DFT results

Crystal & Space group & Method & Result \\
\hline
trigonal TiCoTeO$_6$ & P$\bar{3}$1c, No. 163 & r2SCAN+U & 11 component of the elastic stiffness tensor in Voigt notation 300 GPa; 12 component of the elastic stiffness tensor in Voigt notation 154 GPa; 13 component of the elastic stiffness tensor in Voigt notation 75.7 GPa; 33 component of the elastic stiffness tensor in Voigt notation 174 GPa; 44 component of the elastic stiffness tensor in Voigt notation 51.1 GPa; 15 component of the elastic stiffness tensor in Voigt notation -7.9 GPa \\
orthorhombic Ti$_3$GeN & Cmcm, No. 63 & DFT-r2SCAN & 44 component of the elastic stiffness tensor in Voigt notation 109 GPa; 55 component of the elastic stiffness tensor in Voigt notation 136 GPa; 66 component of the elastic stiffness tensor in Voigt notation 153 GPa \\
orthorhombic SnZn$_2$Pt$_2$RhY$_3$ & Amm2, No. 38 & DFT-r2SCAN & 44 component of the elastic stiffness tensor in Voigt notation 38.6 GPa; 55 component of the elastic stiffness tensor in Voigt notation 39.9 GPa; 66 component of the elastic stiffness tensor in Voigt notation 52.5 GPa \\
orthorhombic intermetallic BaSrZn$_3$ & Cmcm, No. 63 & r2SCAN+rVV10 & 11 component of the elastic stiffness tensor in Voigt notation 29.5 GPa; 12 component of the elastic stiffness tensor in Voigt notation 14.6 GPa; 13 component of the elastic stiffness tensor in Voigt notation 19.0 GPa; 22 component of the elastic stiffness tensor in Voigt notation 21.6 GPa; 23 component of the elastic stiffness tensor in Voigt notation 17.1 GPa; 33 component of the elastic stiffness tensor in Voigt notation 54.4 GPa \\
C2H7O8P2Yb & P-1 & r2SCAN+rVV10 & 11 component of the elastic stiffness tensor in Voigt notation 88.8 GPa; 12 component of the elastic stiffness tensor in Voigt notation 24.6 GPa; 13 component of the elastic stiffness tensor in Voigt notation 26.6 GPa; 22 component of the elastic stiffness tensor in Voigt notation 138 GPa; 23 component of the elastic stiffness tensor in Voigt notation 19.2 GPa; 33 component of the elastic stiffness tensor in Voigt notation 37.3 GPa \\
triclinic MnF$_3$ (manganese fluoride) & P$\bar{1}$, No. 2 & r2SCAN+U & 24 component of the elastic stiffness tensor in Voigt notation 0.0 GPa; 25 component of the elastic stiffness tensor in Voigt notation 1.6 GPa; 26 component of the elastic stiffness tensor in Voigt notation -8.0 GPa; 34 component of the elastic stiffness tensor in Voigt notation 3.1 GPa; 35 component of the elastic stiffness tensor in Voigt notation 8.5 GPa; 36 component of the elastic stiffness tensor in Voigt notation 16.3 GPa \\
ScInW2O8 & P-3m1 & r2SCAN+U & 11 component of the elastic stiffness tensor in Voigt notation 95.7 GPa; 12 component of the elastic stiffness tensor in Voigt notation 46.6 GPa; 13 component of the elastic stiffness tensor in Voigt notation 18.4 GPa; 33 component of the elastic stiffness tensor in Voigt notation 38.1 GPa; 44 component of the elastic stiffness tensor in Voigt notation 14.3 GPa; 14 component of the elastic stiffness tensor in Voigt notation -1.1 GPa \\
Ag₃AuTe₂ & #2 & r2SCAN+rVV10 & 45 component of the elastic stiffness tensor in Voigt notation 0.8 GPa; 46 component of the elastic stiffness tensor in Voigt notation -0.3 GPa; 56 component of the elastic stiffness tensor in Voigt notation -0.2 GPa \\
CsEuCl3 & Pm-3m & r2SCAN+rVV10 & 11 component of the elastic stiffness tensor in Voigt notation 64.4 GPa; 12 component of the elastic stiffness tensor in Voigt notation 6.3 GPa; 44 component of the elastic stiffness tensor in Voigt notation 7.1 GPa \\
monoclinic PtCu$_2$Er$_2$Ba$_3$O$_{10}$ & C2/m, No. 12 & DFT-r2SCAN & 11 component of the elastic stiffness tensor in Voigt notation 245 GPa; 12 component of the elastic stiffness tensor in Voigt notation 79.7 GPa; 13 component of the elastic stiffness tensor in Voigt notation 90.4 GPa; 22 component of the elastic stiffness tensor in Voigt notation 226 GPa; 23 component of the elastic stiffness tensor in Voigt notation 64.6 GPa; 33 component of the elastic stiffness tensor in Voigt notation 164 GPa \\
monoclinic ZrNb$_2$Te$_6$ (zirconium niobium telluride) & C2/m, No. 12 & r2SCAN+rVV10 & 46 component of the elastic stiffness tensor in Voigt notation 12.9 GPa \\
NbV4Cr5 & P4/mmm & DFT-r2SCAN & 11 component of the elastic stiffness tensor in Voigt notation 275 GPa; 12 component of the elastic stiffness tensor in Voigt notation 66.6 GPa; 13 component of the elastic stiffness tensor in Voigt notation 77.3 GPa; 33 component of the elastic stiffness tensor in Voigt notation 268 GPa; 44 component of the elastic stiffness tensor in Voigt notation 41.8 GPa; 66 component of the elastic stiffness tensor in Voigt notation 45.9 GPa \\
monoclinic intermetallic CoPt & C2/m, No. 12 & DFT-r2SCAN & 44 component of the elastic stiffness tensor in Voigt notation 72.8 GPa; 55 component of the elastic stiffness tensor in Voigt notation 74.2 GPa; 66 component of the elastic stiffness tensor in Voigt notation 35.2 GPa; 15 component of the elastic stiffness tensor in Voigt notation 41.9 GPa; 25 component of the elastic stiffness tensor in Voigt notation -13.1 GPa; 35 component of the elastic stiffness tensor in Voigt notation -21.8 GPa \\
triclinic MgCaP$_2$O$_7$ & P$\bar{1}$, No. 2 & DFT-r2SCAN & 11 component of the elastic stiffness tensor in Voigt notation 154 GPa; 12 component of the elastic stiffness tensor in Voigt notation 58.5 GPa; 13 component of the elastic stiffness tensor in Voigt notation 51.2 GPa; 22 component of the elastic stiffness tensor in Voigt notation 199 GPa; 23 component of the elastic stiffness tensor in Voigt notation 49.2 GPa; 33 component of the elastic stiffness tensor in Voigt notation 95.6 GPa \\
orthorhombic intermetallic Sc$_2$Pt$_2$In & Immm, No. 71 & DFT-r2SCAN & 44 component of the elastic stiffness tensor in Voigt notation 18.5 GPa; 55 component of the elastic stiffness tensor in Voigt notation 36.2 GPa; 66 component of the elastic stiffness tensor in Voigt notation 36.6 GPa \\
orthorhombic intermetallic MgZrZn$_6$ & Amm2, No. 38 & DFT-r2SCAN & 44 component of the elastic stiffness tensor in Voigt notation 19.3 GPa; 55 component of the elastic stiffness tensor in Voigt notation 52.4 GPa; 66 component of the elastic stiffness tensor in Voigt notation 61.3 GPa \\
tetragonal ScRuRh$_2$B (scandium ruthenium rhodium boride) & P4/mmm, No. 123 & DFT-r2SCAN & 11 component of the elastic stiffness tensor in Voigt notation 449 GPa; 12 component of the elastic stiffness tensor in Voigt notation 106 GPa; 13 component of the elastic stiffness tensor in Voigt notation 101 GPa; 33 component of the elastic stiffness tensor in Voigt notation 456 GPa; 44 component of the elastic stiffness tensor in Voigt notation 102 GPa; 66 component of the elastic stiffness tensor in Voigt notation 94.7 GPa \\
orthorhombic LuCrB$_4$ (lutetium chromium boride) & Pbam, No. 55 & DFT-r2SCAN & 44 component of the elastic stiffness tensor in Voigt notation 215 GPa; 55 component of the elastic stiffness tensor in Voigt notation 212 GPa; 66 component of the elastic stiffness tensor in Voigt notation 249 GPa \\
triclinic C$_{22}$H$_{24}$N$_4$O$_4$Zn & P$\bar{1}$, No. 2 & r2SCAN+rVV10 & 45 component of the elastic stiffness tensor in Voigt notation 9.7 GPa; 46 component of the elastic stiffness tensor in Voigt notation -8.6 GPa; 56 component of the elastic stiffness tensor in Voigt notation -8.5 GPa \\
tetragonal BaSrMnO$_4$ (barium strontium manganese oxide) & I4mm, No. 107 & r2SCAN+U & 11 component of the elastic stiffness tensor in Voigt notation 231 GPa; 12 component of the elastic stiffness tensor in Voigt notation 81.7 GPa; 13 component of the elastic stiffness tensor in Voigt notation 65.9 GPa; 33 component of the elastic stiffness tensor in Voigt notation 182 GPa; 44 component of the elastic stiffness tensor in Voigt notation 51.5 GPa; 66 component of the elastic stiffness tensor in Voigt notation 99.6 GPa \\
tetragonal Pr$_5$B$_2$C$_5$ & P4/ncc, No. 130 & DFT-r2SCAN & 11 component of the elastic stiffness tensor in Voigt notation 185 GPa; 12 component of the elastic stiffness tensor in Voigt notation 47.9 GPa; 13 component of the elastic stiffness tensor in Voigt notation 52.6 GPa; 33 component of the elastic stiffness tensor in Voigt notation 195 GPa; 44 component of the elastic stiffness tensor in Voigt notation 46.1 GPa; 66 component of the elastic stiffness tensor in Voigt notation 67.0 GPa \\
monoclinic HgP$_2$ (mercury phosphide) & P2$_1$/c, No. 14 & DFT-r2SCAN & 46 component of the elastic stiffness tensor in Voigt notation 5.7 GPa \\
monoclinic SnZnAg$_2$TeS$_3$ & Cm, No. 8 & r2SCAN+rVV10 and r2SCAN & 44 component of the elastic stiffness tensor in Voigt notation 21.6 GPa; 55 component of the elastic stiffness tensor in Voigt notation 17.4 GPa; 66 component of the elastic stiffness tensor in Voigt notation 7.2 GPa; 15 component of the elastic stiffness tensor in Voigt notation -0.6 GPa; 25 component of the elastic stiffness tensor in Voigt notation -1.2 GPa; 35 component of the elastic stiffness tensor in Voigt notation -0.3 GPa \\
Sc3Cu8Zn & R3m & DFT-r2SCAN & 11 component of the elastic stiffness tensor in Voigt notation 192 GPa; 12 component of the elastic stiffness tensor in Voigt notation 91.2 GPa; 13 component of the elastic stiffness tensor in Voigt notation 82.3 GPa; 33 component of the elastic stiffness tensor in Voigt notation 194 GPa; 44 component of the elastic stiffness tensor in Voigt notation 45.2 GPa; 14 component of the elastic stiffness tensor in Voigt notation -7.4 GPa \\
triclinic C$_{13}$H$_{20}$Br$_2$O$_5$ & P1, No. 1 & r2SCAN+rVV10 & 11 component of the elastic stiffness tensor in Voigt notation 19.0 GPa; 12 component of the elastic stiffness tensor in Voigt notation 9.3 GPa; 13 component of the elastic stiffness tensor in Voigt notation 6.6 GPa; 22 component of the elastic stiffness tensor in Voigt notation 18.7 GPa; 23 component of the elastic stiffness tensor in Voigt notation 9.3 GPa; 33 component of the elastic stiffness tensor in Voigt notation 18.0 GPa \\
monoclinic C$_{11}$H$_{16}$NO$_5$P & P2$_1$, No. 4 & r2SCAN+rVV10 & 44 component of the elastic stiffness tensor in Voigt notation 10.6 GPa; 55 component of the elastic stiffness tensor in Voigt notation 5.1 GPa; 66 component of the elastic stiffness tensor in Voigt notation 15.0 GPa; 15 component of the elastic stiffness tensor in Voigt notation -0.3 GPa; 25 component of the elastic stiffness tensor in Voigt notation 0.5 GPa; 35 component of the elastic stiffness tensor in Voigt notation 3.5 GPa \\
triclinic PuTlH$_2$Br$_8$ & P$\bar{1}$, No. 2 & r2SCAN+rVV10 & 45 component of the elastic stiffness tensor in Voigt notation -1.6 GPa; 46 component of the elastic stiffness tensor in Voigt notation 2.1 GPa; 56 component of the elastic stiffness tensor in Voigt notation -0.3 GPa \\
monoclinic C$_6$H$_4$BrHgNO$_2$ & C2/c, No. 15 & r2SCAN+rVV10 & 44 component of the elastic stiffness tensor in Voigt notation 1.8 GPa; 55 component of the elastic stiffness tensor in Voigt notation 7.8 GPa; 66 component of the elastic stiffness tensor in Voigt notation 17.5 GPa; 15 component of the elastic stiffness tensor in Voigt notation 0.3 GPa; 25 component of the elastic stiffness tensor in Voigt notation -1.7 GPa; 35 component of the elastic stiffness tensor in Voigt notation 6.3 GPa \\
SrPb & Cmcm & DFT-r2SCAN & 11 component of the elastic stiffness tensor in Voigt notation 62.7 GPa; 12 component of the elastic stiffness tensor in Voigt notation 14.8 GPa; 13 component of the elastic stiffness tensor in Voigt notation 19.6 GPa; 22 component of the elastic stiffness tensor in Voigt notation 59.1 GPa; 23 component of the elastic stiffness tensor in Voigt notation 17.8 GPa; 33 component of the elastic stiffness tensor in Voigt notation 57.1 GPa \\
triclinic FeAl$_2$SnO$_6$ (iron aluminum tin oxide) & P1, No. 1 & r2SCAN+U & 44 component of the elastic stiffness tensor in Voigt notation 60.2 GPa; 55 component of the elastic stiffness tensor in Voigt notation 89.8 GPa; 66 component of the elastic stiffness tensor in Voigt notation 114 GPa; 14 component of the elastic stiffness tensor in Voigt notation 10.1 GPa; 15 component of the elastic stiffness tensor in Voigt notation 10.3 GPa; 16 component of the elastic stiffness tensor in Voigt notation 1.1 GPa \\
monoclinic (C$_2$H$_{10}$N$_2$)Br$_2$ & C2/m, No. 12 & r2SCAN+rVV10 & 44 component of the elastic stiffness tensor in Voigt notation 13.3 GPa; 55 component of the elastic stiffness tensor in Voigt notation 7.6 GPa; 66 component of the elastic stiffness tensor in Voigt notation 6.4 GPa; 15 component of the elastic stiffness tensor in Voigt notation 6.4 GPa; 25 component of the elastic stiffness tensor in Voigt notation -2.6 GPa; 35 component of the elastic stiffness tensor in Voigt notation -2.4 GPa \\
hexagonal MnV$_3$S$_6$ (manganese vanadium sulfide) & P6$_3$22, No. 182 & DFT-r2SCAN & 11 component of the elastic stiffness tensor in Voigt notation 163 GPa; 12 component of the elastic stiffness tensor in Voigt notation 31.1 GPa; 13 component of the elastic stiffness tensor in Voigt notation 21.1 GPa; 33 component of the elastic stiffness tensor in Voigt notation 91.7 GPa; 44 component of the elastic stiffness tensor in Voigt notation 40.2 GPa \\